tetragonal AlAu$_{4}$MgMn$_{2}$ [No. 123] | r2SCAN | unit-cell volume 132.3 Å³ | number of formula units Z 1 | volume per atom 16.54 Å³
tetragonal GeRaTe$_{4}$Tl$_{2}$ [No. 121] | r2SCAN | unit-cell volume (Z = 2) 586.9 Å³
trigonal ordered NbSe$_{1.75}$S$_{0.25}$ [No. 156] | HSE06+D3(BJ) | unit-cell volume 236.3 Å³ | number of atoms in the cell 12
orthorhombic CaGeSr [No. 62] | r2SCANh | unit-cell volume (12 atoms) 366.2 Å³ | volume per atom 30.52 Å³
rhombohedral AlOY$_{3}$ [No. 166] | PBEsol | unit-cell volume (hexagonal axes) 306.4 Å³ | number of atoms in the cell 15
SnPt₂STe₄Se [Cm, No. 8] | r2SCAN+D3(BJ) | unit-cell volume (Z = 2) 463.4 Å³ | volume per atom 25.74 Å³
triclinic CuGaHg$_{2}$S$_{3}$Te [No. 1] | LDA | unit-cell volume (Z = 1) 183.5 Å³ | volume per atom 22.93 Å³
hexagonal vanadium disilicide | PBEsol | unit-cell volume 112.0 Å³ | number of atoms in the cell 9 | volume per atom 12.44 Å³
cubic VN (vanadium nitride) [No. 216] | PBE | unit-cell volume (Z = 4) 86.97 Å³
trigonal Al$_{2}$GaPSb$_{2}$ [No. 156] | r2SCAN | unit-cell volume 156.2 Å³ | number of atoms in the cell 6
tetragonal ZrO$_{2}$ (zirconia) [No. 137] | MACE-MPA-0 (machine-learned potential) | unit-cell volume 70.57 Å³ | number of formula units Z 2
hexagonal NSc$_{2}$Zn [No. 194] | r2SCAN+rVV10 | unit-cell volume 125.0 Å³ | number of formula units Z 2 | volume per atom 15.63 Å³
cubic SiSe$_{2}$ (silicon diselenide) [No. 227] | r2SCAN | unit-cell volume 1167 Å³ | number of atoms in the cell 24 | volume per atom 48.62 Å³
hexagonal Cs$_{2}$O$_{12}$TeW$_{3}$ [No. 173] | PBEsol | unit-cell volume 576.0 Å³ | number of atoms in the cell 36 | volume per atom 16.00 Å³
rhombohedral Cl$_{6}$In$_{2}$NaY [No. 146] | PBEsol | unit-cell volume (hexagonal axes) 855.7 Å³ | number of formula units Z 3
orthorhombic Be$_{2}$Cd$_{3}$S$_{5}$ [No. 44] | PBEsol | unit-cell volume (20 atoms) 398.1 Å³ | volume per atom 19.90 Å³